{"compound": "Ga3Al2N5", "space_group": "I-4m2, no. 119", "method": "TPSS", "unit cell volume [Å³]": 223.6, "number of formula units Z": 2}
{"compound": "Cr8Al", "space_group": "I4/mmm", "method": "r2SCAN meta-GGA", "unit cell volume (Z = 2) [Å³]": 207.6}
{"compound": "Cs2Si2S5", "space_group": "I-42m, no. 121", "method": "r²SCAN+rVV10", "unit cell volume (36 atoms) [Å³]": 1096}
{"compound": "SrHgPBr", "space_group": "Pmm2, no. 25", "method": "PBE+D3(BJ)", "volume of the conventional unit cell [Å³]": 117.1, "number of formula units Z": 1, "volume per atom [Å³]": 29.29}